Crystal & Symmetry & Functional & Remark & Result \\
\hline
ilmenite-type NaNbO3 & R-3, #148 & DFT-PBEsol & - & unit cell volume (hexagonal axes, Z = 6) 384.0 Å³ \\
CdHg5SSe5 & P3m1 & SOGGA11 & - & unit cell volume (12 atoms) 381.7 Å³ \\
TiPtHg & P4/nmm & DFT-HSE06 & - & unit cell volume 106.8 Å³; number of atoms in the cell 6 \\
Cd5HgS3Te2Se & Pm, #6 & Stillinger-Weber (force field) & - & unit cell volume 337.6 Å³; number of atoms in the cell 12 \\
Ca2MgRh2 & C2/m & DFT-HSE06 & - & unit cell volume 213.2 Å³; number of atoms in the cell 10; volume per atom 21.32 Å³ \\
Pt5Ag & P-62m & optB88-vdW & - & unit cell volume (6 atoms) 97.04 Å³ \\
SnHfO3 & Pm-3m & DFT-PBE & - & unit cell volume 70.25 Å³; number of atoms in the cell 5 \\
K4NaLiP18 & P1, #1 & DFT-r2SCAN & - & unit cell volume 632.2 Å³; number of formula units Z 1 \\
D019 Fe3Sn & P63/mmc & DFT-PBEsol & - & unit cell volume 105.5 Å³; number of atoms in the cell 8 \\
Al4C2Ge & R3m, #160 & PET-OMat-S (machine-learned potential) & - & unit cell volume (hexagonal axes, Z = 3) 304.2 Å³ \\
SrZn2Ge2O7 & C2/c & DFT-r2SCAN & - & unit cell volume 1292 Å³; number of atoms in the cell 96 \\
Mn2Co21B6 & Fm-3m & DFT-r2SCAN & - & unit cell volume (116 atoms) 1130 Å³ \\
MgSn2O5 & Cmcm, #63 & DFT-PBE & - & unit cell volume 432.2 Å³; number of formula units Z 4 \\
ordered PdSi0.25Ge0.75 & I4mm, #107 & DFT-r2SCAN & - & unit cell volume 246.0 Å³; number of atoms in the cell 16 \\
O & I4/mmm, #139 & DFT (LDA) & - & unit cell volume 38.71 Å³; number of atoms in the cell 4; volume per atom 9.678 Å³ \\
La4Ga3Ge & Pmm2 & DFT-r2SCAN & - & unit cell volume (Z = 1) 222.8 Å³ \\
ZrTi3Fe4H4 & Fmm2, #42 & DFT-HSE06 & doubtful: the cells may be in different spin or electronic states, so their differences needn't come from the stated change & unit cell volume 464.5 Å³; number of formula units Z 4; volume per atom 9.678 Å³ \\
C15b ZrNi5 & - & DFT-PBEsol & - & unit cell volume 288.5 Å³; number of atoms in the cell 24; volume per atom 12.02 Å³ \\
Pb2SSe & P3m1, #156 & DFT-PBEsol & - & unit cell volume 132.9 Å³; number of formula units Z 1; volume per atom 33.22 Å³ \\
Chevrel-phase Mo6LaSe8 & - & DFT-PBE & - & unit cell volume (hexagonal axes, Z = 3) 960.4 Å³; volume per atom 21.34 Å³ \\
Ba3MoN3 & Cmcm, #63 & MACE-MPA-0 (machine-learned potential) & - & unit cell volume 648.0 Å³; number of atoms in the cell 28; volume per atom 23.14 Å³ \\
Ru4NiAl5 & C2/m, #12 & DFT-PBEsol & - & unit cell volume 258.0 Å³; number of formula units Z 2 \\
BaCaLa2Ir & P4/mmm, #123 & PET-OMAD-S (machine-learned potential) & - & unit cell volume (Z = 1) 183.5 Å³; volume per atom 36.69 Å³ \\
Dy2S3 & Pnma & AM05 & - & unit cell volume 414.0 Å³; number of atoms in the cell 20 \\
Ti4SiC2S & Amm2, #38 & SevenNet-l3i5 (machine-learned potential) & - & unit cell volume 202.2 Å³; number of formula units Z 2; volume per atom 12.64 Å³ \\
Cd4Zn2Al & I4/mmm, #139 & MACE-MPA-0 (machine-learned potential) & doubtful: it relaxed to a cell whose proportions differ from the given one's by over 8% & unit cell volume 300.2 Å³; number of atoms in the cell 14 \\
Cs2BiOF5 & I4mm & DFT-PBEsol & - & unit cell volume (Z = 2) 405.2 Å³; volume per atom 22.51 Å³ \\
Nb3CrAl2C2 & P3m1 & DFT-HSE06 & - & unit cell volume (Z = 1) 107.8 Å³ \\
Hf5Cd3 & P4/mmm, #123 & DFT-PBEsol & - & unit cell volume 165.8 Å³; number of formula units Z 1 \\
Ba2Sr4Se3Te3 & C2/m, #12 & vdW-DF3-opt1 & - & unit cell volume 837.4 Å³; number of atoms in the cell 24 \\
NiPdGaAl & F-43m, #216 & DFT-r2SCAN & - & unit cell volume 210.3 Å³; number of formula units Z 4; volume per atom 13.14 Å³ \\
K2Na2PCl & Pmn21, #31 & DFT-PBEsol & - & unit cell volume 337.9 Å³; number of formula units Z 2; volume per atom 28.16 Å³ \\